First-principles data

[PBE+D3(BJ)] hexagonal ordered Mo₀.₅W₀.₅O₂ (space group #187): cell volume V = 69.02 Å³, number of atoms in the cell = 6, volume per atom = 11.50 Å³
[LDA] Ge4Sn2STe5 (space group P3m1): cell volume V = 315.3 Å³, number of atoms in the cell = 12
[r2SCAN] Ti4ZnSi7 (space group I-4m2): cell volume V = 343.9 Å³, number of atoms in the cell = 24, volume per atom = 14.33 Å³
[PET-OMAD-S (machine-learned potential)] Ta2Nb2CN3 (space group P-3m1): cell volume V = 87.01 Å³, number of formula units Z = 1
[r2SCAN] PbCrTcO6 (space group P312): cell volume V (9 atoms) = 117.6 Å³
[MACE-MPA-0 (machine-learned potential)] Nb5Ru3 (space group P4/mmm): cell volume V = 131.8 Å³, number of atoms in the cell = 8
[r2SCAN] Ra2Pt2SiP (space group P21): cell volume V (12 atoms) = 321.8 Å³
[r2SCAN+rVV10] chalcopyrite CdGeP₂ (space group #122): cell volume V (16 atoms) = 355.5 Å³, volume per atom = 22.22 Å³
[r2SCAN] tetragonal ZrNbCu (space group #129): cell volume V = 105.0 Å³, number of formula units Z = 2, volume per atom = 17.50 Å³
[PBEsol] Y4Cd2MgZnAs4O4 (space group I-42m): cell volume V (32 atoms) = 571.2 Å³, volume per atom = 17.85 Å³
[r2SCAN] monoclinic Ta₂NbC₂N (space group #8): cell volume V = 270.2 Å³, number of formula units Z = 4, volume per atom = 11.26 Å³
[SevenNet-l3i5 (machine-learned potential)] tetragonal Sr₂SnTiO₆ (space group #99): cell volume V = 132.1 Å³, number of atoms in the cell = 10
[SCAN+rVV10] rhombohedral Ir₄Bi₄Se₃S (space group #146): cell volume V (hexagonal axes) = 728.6 Å³, number of formula units Z = 3
[r2SCAN] tetragonal Rb₂TeO₄ (space group #82): cell volume V (14 atoms) = 358.5 Å³
[r2SCAN] Ba2Rh2Sn (space group Immm): cell volume V (10 atoms) = 269.8 Å³
[HSEsol+SOC] trigonal Zn₆S₃Se₂Te (space group #156): cell volume V (Z = 1) = 260.1 Å³, volume per atom = 21.68 Å³
[r2SCAN+rVV10] tetragonal Tl₂AgCuI₄ (space group #121): cell volume V = 509.8 Å³, number of formula units Z = 2, volume per atom = 31.86 Å³
[PET-OMat-S (machine-learned potential)] tetragonal MgZnC (space group #131): cell volume V = 75.61 Å³, number of formula units Z = 2
[LDA] orthorhombic Ga₃AlNP₃ (space group #38): cell volume V = 277.1 Å³, number of atoms in the cell = 16
[r2SCAN] tetragonal Pd₇TlGe₂ (space group #139): cell volume V (20 atoms) = 328.4 Å³
[MS-PBEl] trigonal TaHfInC (space group #164): cell volume V (8 atoms) = 131.2 Å³, volume per atom = 16.40 Å³
[OFR2] orthorhombic In₃AlN₂As₂ (space group #25): cell volume V = 156.8 Å³, number of formula units Z = 1
[PBEsol] rhombohedral SrAu₃ (space group #166): cell volume V (hexagonal axes, Z = 3) = 281.3 Å³
[PET-OMAD-S (machine-learned potential)] trigonal MgZn₂O₃ (space group #157): cell volume V = 142.2 Å³, number of atoms in the cell = 12
[PET-OMat-S (machine-learned potential)] orthorhombic CoPt₂Ni (space group #65): cell volume V = 107.0 Å³, number of atoms in the cell = 8
[SevenNet-l3i5 (machine-learned potential)] tetragonal SiNbO₄ (space group #119): cell volume V (12 atoms) = 136.7 Å³
[r2SCAN] tetragonal ordered Zr₂Sn₀.₂₅Ge₀.₇₅ (space group #107): cell volume V = 501.3 Å³, number of atoms in the cell = 24
[EAM (force field)] 4H-Cu (space group #194): cell volume V = 47.60 Å³, number of atoms in the cell = 4, volume per atom = 11.90 Å³
[LDA+U] orthorhombic OsP₄ (space group #20): cell volume V (20 atoms) = 306.9 Å³, volume per atom = 15.34 Å³
[WC] beta-tridymite SiO2 (space group P63/mmc): cell volume V = 208.7 Å³, number of atoms in the cell = 12
[r2SCAN] monoclinic Hf₃PTe₃ (space group #11): cell volume V = 349.4 Å³, number of atoms in the cell = 14
[r2SCAN] CsVF6 (space group R-3): cell volume V (hexagonal axes) = 408.7 Å³, number of formula units Z = 3, volume per atom = 17.03 Å³